- orthorhombic palladium disulfide (Pbca): r2SCAN+rVV10 volume of the unit cell (12 atoms) 228.8 Å³
- MgLa<sub>2</sub>C<sub>2</sub> (I4/mmm): DFT-r2SCAN volume of the conventional unit cell (Z = 2) 215.8 Å³
- monoclinic Li2ZrGeSe4 (No. 10): DFT-r2SCAN unit-cell volume 169.4 Å³, number of atoms in the cell 8, volume per atom 21.18 Å³
- Ta<sub>3</sub>TiCr<sub>2</sub>Pt<sub>2</sub> (I4mm): DFT-PBEsol cell volume V 242.0 Å³, number of formula units Z 2, volume per atom 15.12 Å³
- In2AlSb3 (Cmmm): DFT-r2SCAN volume of the unit cell (Z = 4) 642.5 Å³
- Np<sub>3</sub>Ir<sub>4</sub>Ge<sub>4</sub> (Immm): DFT-r2SCAN unit-cell volume (Z = 2) 405.7 Å³
- YAg<sub>2</sub>Al<sub>2</sub> (I4/mmm): DFT (LDA) unit-cell volume 190.2 Å³, number of formula units Z 2, volume per atom 19.02 Å³
- Sc3Co2CuC3 (Cccm): DFT-r2SCAN unit cell volume 474.1 Å³, number of atoms in the cell 36
- AgSi<sub>2</sub>Sb<sub>2</sub>As (Cc): DFT-PBEsol unit cell volume 621.0 Å³, number of atoms in the cell 24
- NaRbTe (F-43m): DFT-HSE06 unit cell volume 518.4 Å³, number of formula units Z 4
- AlPaBr<sub>6</sub>Cl<sub>2</sub> (C2): DFT-r2SCAN unit cell volume (20 atoms) 725.0 Å³
- Ag<sub>2</sub>SnTe<sub>3</sub> (Cmc2<sub>1</sub>): DFT-PBEsol conventional cell volume 778.2 Å³, number of formula units Z 4
- Ga<sub>2</sub>Se<sub>2</sub>Te (R-3m): rev-vdW-DF2 cell volume (hexagonal axes, 15 atoms) 357.0 Å³
- μ-Nb<sub>7</sub>Fe<sub>6</sub>: DFT-r2SCAN cell volume (hexagonal axes) 585.0 Å³, number of formula units Z 3
- Na<sub>2</sub>SrV<sub>2</sub>O<sub>7</sub> (R32): DFT-r2SCAN unit cell volume (hexagonal axes) 662.8 Å³, number of atoms in the cell 36
- A15 Mo<sub>3</sub>Al (Pm-3n): SG4 unit cell volume (8 atoms) 119.4 Å³
- CsSrRu<sub>4</sub>As<sub>4</sub> (P4/mmm): r2SCAN+rVV10 unit cell volume (Z = 1) 217.2 Å³
- MgAuGa (Pnma): DFT-r2SCAN cell volume 216.4 Å³, number of formula units Z 4
- SbSO (I4/mmm): TM unit cell volume 204.6 Å³, number of atoms in the cell 12, volume per atom 17.05 Å³
- YGe<sub>2</sub> (I4/mmm): optPBE-vdW cell volume (6 atoms) 129.3 Å³
- Cs<sub>2</sub>PtC<sub>2</sub> (P-3m1): DFT (LDA) volume of the conventional unit cell (5 atoms) 134.5 Å³
- Sr16CdZn7P16 (P1): HSEsol cell volume V 990.8 Å³, number of formula units Z 1
- Ge<sub>2</sub>SbInTe<sub>5</sub> (P3m1): r2SCAN+rVV10 unit-cell volume (Z = 2) 531.0 Å³, volume per atom 29.50 Å³
- Na2RuZnC6N6 (Fm-3m): MACE-MPA-0 (machine-learned potential) unit cell volume 1209 Å³, number of atoms in the cell 64